Simulation summary

When Sc₆CoAl₂ (#189) is calculated with DFT (r2SCAN), the site-projected magnetic moment of Co is 1.02 μ_B and the site-projected magnetic moment of Al is -0.08 μ_B.
We ran DFT (r2SCAN) on Mg14FeSn (P-6m2) and found that its site-projected magnetic moment of Fe is 3.19 μ_B.